Simulation summary

SrRuTeO6 (space group P312, trigonal) / DFT-r2SCAN / average second-order on-site IFC of Sr atoms 90 N/m / average second-order on-site IFC of Ru atoms 519 N/m / average second-order on-site IFC of Te atoms 637 N/m / average second-order on-site IFC of O atoms 213 N/m
CrMoSe4 (space group P-6m2, hexagonal) / r²SCAN+rVV10 / average second-order on-site IFC of Cr atoms 206 N/m / average second-order on-site IFC of Mo atoms 349 N/m / average second-order on-site IFC of Se atoms 160 N/m
AlTiN2 (space group P4/mmm, tetragonal) / DFT-r2SCAN / average second-order on-site IFC of Al atoms 179 N/m / average second-order on-site IFC of Ti atoms 266 N/m / average second-order on-site IFC of N atoms 258 N/m
HoMoO4F (space group P2_1/c, monoclinic) / DFT-r2SCAN / average second-order on-site IFC of Ho atoms 224 N/m / average second-order on-site IFC of Mo atoms 945 N/m / average second-order on-site IFC of O atoms 266 N/m / average second-order on-site IFC of F atoms 108 N/m
Y2Co(SO4)2(TeO3)2 (space group P-1) / r²SCAN+U / average second-order on-site IFC of Y atoms 203 N/m / average second-order on-site IFC of Co atoms 192 N/m / average second-order on-site IFC of Te atoms 491 N/m / average second-order on-site IFC of S atoms 1233 N/m / average second-order on-site IFC of O atoms 302 N/m
V4Co5As5 (space group I-4, tetragonal) / DFT-r2SCAN / average second-order on-site IFC of V atoms 224 N/m / average second-order on-site IFC of Co atoms 242 N/m / average second-order on-site IFC of As atoms 207 N/m
luzonite-type In3GaAs4 (space group P-43m, cubic) / r²SCAN+rVV10 / average second-order on-site IFC of In atoms 136 N/m / average second-order on-site IFC of Ga atoms 131 N/m / average second-order on-site IFC of As atoms 158 N/m
BaSrTe4 (space group P4/nbm, tetragonal) / r²SCAN+rVV10 / average second-order on-site IFC of Ba atoms 63 N/m / average second-order on-site IFC of Sr atoms 59 N/m / average second-order on-site IFC of Te atoms 76 N/m
CsLa2CuSe4 (space group Cmcm, orthorhombic) / r²SCAN+rVV10 / average second-order on-site IFC of Cs atoms 38 N/m / average second-order on-site IFC of La atoms 115 N/m / average second-order on-site IFC of Cu atoms 47 N/m / average second-order on-site IFC of Se atoms 88 N/m
Sr3LaMnCrO8 (space group Amm2, orthorhombic) / r²SCAN+U / average second-order on-site IFC of Sr atoms 132 N/m / average second-order on-site IFC of La atoms 185 N/m / average second-order on-site IFC of Mn atoms 458 N/m / average second-order on-site IFC of Cr atoms 358 N/m / average second-order on-site IFC of O atoms 172 N/m
K3B6O10Br (space group R3m, rhombohedral) / DFT-r2SCAN / average second-order on-site IFC of K atoms 44 N/m / average second-order on-site IFC of B atoms 593 N/m / average second-order on-site IFC of O atoms 439 N/m / average second-order on-site IFC of Br atoms 30 N/m
Ca4Si2O7F2 (space group P21/c) / DFT-r2SCAN / average second-order on-site IFC of Ca atoms 135 N/m / average second-order on-site IFC of Si atoms 761 N/m / average second-order on-site IFC of O atoms 291 N/m / average second-order on-site IFC of F atoms 86 N/m